DFT results

| Formula | Space group | Case | Functional | Remark | Result |
|---|---|---|---|---|---|
| CaBi4Cu3O12 | Im-3, #204 | - | r2SCAN+U | - | volume 13 Å³ per atom |
| zinc-blende gallium arsenide | F-43m, #216 | Ga-on-As antisite adjacent to a Mg atom occupying a Ga lattice site | HSE06 hybrid DFT | shallow levels aren't counted | highest stable charge 3 e; lowest stable charge -2 e |
| KNaAl2Sb8 | Pmn2_1, #31 | temperature: 600, bands: hse06, carriers: electrons, doping: 19 | strained cells' levels (r2SCAN, without spin-orbit coupling) | - | electrons' deformation potential 3.6 eV |
| SrCu2In5 | C2/m, #12 | (001)-oriented surface, 12.1-Å-thick slab | GGA-PBEsol | - | surface energy 0.8 J/m² |
| FeRhO4 | Imm2, #44 | - | GGA-PBEsol | - | calculated band gap 0.0 eV |
| CaMgGa | P-62m, #189 | - | r2SCAN meta-GGA | - | states at the Fermi level per eV per atom of its element (Ca 3d) 0.50; states at the Fermi level per eV per atom of its element (Ga 4s) 0.017; states at the Fermi level per eV per atom of its element (Ga 4p) 1.16 |
| KInZrCl6 | P-31c, #163 | - | r2SCAN+rVV10 | - | energy above hull 53 meV/atom; cohesive energy 3.89 eV/atom; density 2.72 g/cm³ |
| In3AsSe3 | R3m | - | r2SCAN+rVV10 | - | bulk modulus 39 GPa |
| Mg2Pd3Al | Cmmm, #65 | - | r2SCAN meta-GGA | - | elastic constant (C11) 191 GPa; elastic constant (C12) 60.1 GPa; elastic constant (C13) 109 GPa; elastic constant (C22) 190 GPa; elastic constant (C23) 108 GPa; elastic constant (C33) 132 GPa |
| amorphous Si50La30Ta20 oxide | - | - | r2SCAN meta-GGA | a learned potential made the glass | formation energy -3.181 eV/atom |
| WC-type ZrS | P-6m2 | - | PET-MAD-S 1.6 (machine-learned potential) | - | lowest optical phonon at the zone centre (negative if imaginary) 309.2 cm⁻¹ |
| Ca8MgCu2 | C2/m, #12 | - | r2SCAN meta-GGA | - | plasma frequency 2.70 eV; rms Fermi velocity 3.64 ×10⁵ m/s; resistivity times mean free path 27.1 ×10⁻¹⁶ Ω m²; lowest plasma frequency 2.43 eV; highest plasma frequency 2.83 eV; resistivity times mean free path along best axis 25.4 ×10⁻¹⁶ Ω m² |
| Sn3SiO4(PO4)2 | P1, #1 | - | r2SCAN meta-GGA | - | shear modulus 44 GPa; Young's modulus 105 GPa |
| Sn2TiS6 | P-31m, #162 | - | r2SCAN+rVV10 | - | volume 22 Å³ per atom |
| K2WO2(P2O7) | C2/c, #15 | - | r2SCAN meta-GGA | - | energy above hull 0.0 meV/atom; cohesive energy 5.43 eV/atom; density 3.65 g/cm³; formation energy with spin-orbit coupling -2.429 eV/atom |
| LaPtCuGe2 | P4/nmm | - | r2SCAN meta-GGA | - | mean Bader charge (La) 1.61 e; mean Bader charge (Pt) -1.29 e; mean Bader charge (Cu) -0.22 e; mean Bader charge (Ge) -0.06 e |
| ScGaZnO4 | R3m | +1.5% biaxial strain in the (0001) plane, other dimensions held | r2SCAN meta-GGA | - | lowest optical phonon at the zone centre (negative if imaginary) 107.1 cm⁻¹; mean electronic relative permittivity 4.079; long-wavelength refractive index (mean over directions) 2.019; birefringence (extraordinary less ordinary index) -0.030 |
| SrB2O4 (strontium metaborate) | Pbcn, #60 | O vacancy defect, 8d site (0.09, 0.24, 0.59) | DD-RSH-CAM | - | transition level above valence band (+2/0) 5.58 eV; transition level below conduction band (+2/0) 3.80 eV; transition level above valence band (0/-1) 8.63 eV; transition level below conduction band (0/-1) 0.74 eV |
| Fr2LiMnH6 | P-3m1, #164 | - | r2SCAN meta-GGA | - | mean Bader basin volume (Fr) 42.7 Å³; mean Bader basin volume (Li) 3.5 Å³; mean Bader basin volume (Mn) 11.4 Å³; mean Bader basin volume (H) 11.9 Å³ |
| CsLuS2 | R-3m | - | r2SCAN+rVV10 | - | rms displacement along one axis at 298 K (Cs) 0.120 Å; rms displacement along one axis at 298 K (Lu) 0.084 Å; rms displacement along one axis at 298 K (S) 0.089 Å |
| Ho2SeS2 | Immm, #71 | - | HSE06 hybrid DFT | - | volume 27 Å³ per atom |
| W3Mo | Cmmm, #65 | - | HISS | - | density of states within about 0.2 eV of the Fermi level 0.297 states/eV per atom; mean Fermi velocity 8.718 10⁵ m/s |
| Ru4PtAl5 | P4/mmm, #123 | at the lattice parameters of Co4PtAl5 | r2SCAN meta-GGA | - | mean distance to the nearest neighbour 2.471 Å; mean distance from the Ru site to its 8 nearest neighbours 2.474 Å |
| monolayer InSe on Cd(10-10) | - | - | r2SCAN+rVV10 | - | change of vacuum level on adding the sheet 0.101 eV |